First-principles data

According to SCAN, trigonal PdAuNiSn (space group P3m1) has a volume of the conventional unit cell (Z = 1) of 70.81 Å³ and a volume per atom of 17.70 Å³. At the r2SCANh level, triclinic ordered Hf0.875Ti0.125O2 (space group P1) shows a volume of the conventional unit cell (24 atoms) of 262.6 Å³. According to r2SCAN, tetragonal RbGaO2 (space group I-42d) has a volume of the conventional unit cell of 259.7 Å³ and a number of formula units Z of 4. According to optB88-vdW, monoclinic Ge4S3Se5 (space group C2) has a volume of the conventional unit cell of 633.5 Å³ and a number of formula units Z of 2. According to r2SCAN, cubic Zr6Ru7Ga16 (space group Fm-3m) has a volume of the conventional unit cell of 1871 Å³ and a number of atoms in the cell of 116. According to PBEsol, orthorhombic GaAl2As3 (space group Immm) has a volume of the conventional unit cell of 221.1 Å³ and a number of formula units Z of 2. According to PET-OMat-S (machine-learned potential), Hf2ZrNbO8 (space group Pmm2) has a volume of the conventional unit cell (12 atoms) of 135.0 Å³ and a volume per atom of 11.25 Å³. According to EAM (force field), rhombohedral NiFe (space group R-3m) has a volume of the conventional unit cell (hexagonal axes, Z = 6) of 135.3 Å³ and a volume per atom of 11.28 Å³. At the r2SCAN+rVV10 level, triclinic C12H9AgN4O3 (space group P-1) shows a volume of the conventional unit cell of 581.2 Å³, a number of formula units Z of 2 and a volume per atom of 10.02 Å³. At the r2SCAN level, Sr8Mg2NiPt (space group Imm2) shows a volume of the conventional unit cell of 1786 Å³ and a number of formula units Z of 4. At the SevenNet-l3i5 (machine-learned potential) level, CrFe5Pd (space group R3m) shows a volume of the conventional unit cell (hexagonal axes, Z = 3) of 252.3 Å³. At the r2SCAN level, orthorhombic CaFeCoB6 (space group Imm2) shows a volume of the conventional unit cell of 159.3 Å³ and a number of atoms in the cell of 18. At the PBE level, orthorhombic RbAgUSe3 (space group Cmcm) shows a volume of the conventional unit cell (24 atoms) of 716.6 Å³ and a volume per atom of 29.86 Å³. At the r2SCAN+rVV10 level, tetragonal AgBTe2 (space group I-42d) shows a volume of the conventional unit cell of 382.5 Å³ and a number of formula units Z of 4. According to PBEsol, CaO3 (space group Aea2) has a volume of the conventional unit cell of 191.5 Å³ and a number of formula units Z of 4. According to PBEsol, half-Heusler NiMnSb (space group F-43m) has a volume of the conventional unit cell (12 atoms) of 197.1 Å³.